Mn5O8 (C2/m) was studied in harmonic phonons (r2SCAN+U, with PBEsol+U's Born charges), where its lowest q = 0 optical phonon wavenumber at the r2SCAN+U level (negative for an unstable mode) equals 175 1/cm, its average vibrational frequency from r2SCAN with a Hubbard U correction equals 400 1/cm, its zero-point energy (r2SCAN+U) equals 74.3 meV/atom, its highest r2SCAN+U phonon frequency equals 718 1/cm and its volumetric specific heat at 298 K from r2SCAN+U harmonic phonons equals 2.861 MJ/(m³·K).